- Pd2PtAg2Au2 (space group No. 12): r²SCAN electrons per atom (filled shells, Au 5d) 9.8, band centre from the Fermi level (filled shells, Au 5d) -4.13 eV
- Ca2GaRhO5 (space group No. 36): r²SCAN electrons per atom (filled shells, O 2p) 5.1, band centre from the valence band top (filled shells, O 2p) -3.57 eV
- UNpSbN2 (space group No. 107): r²SCAN electrons per atom (filled shells, Np 5f) 3.9, band centre from the Fermi level (filled shells, Np 5f) -1.27 eV, electrons per atom (filled shells, Sb 5s) 1.5, band centre from the Fermi level (filled shells, Sb 5s) -9.12 eV, electrons per atom (filled shells, Sb 5p) 3.4, band centre from the Fermi level (filled shells, Sb 5p) -2.11 eV
- Pd6P (space group No. 14): r²SCAN electrons per atom (filled shells, Pd 4d) 9.3, band centre from the Fermi level (filled shells, Pd 4d) -2.72 eV, electrons per atom (filled shells, P 3p) 3.2, band centre from the Fermi level (filled shells, P 3p) -6.03 eV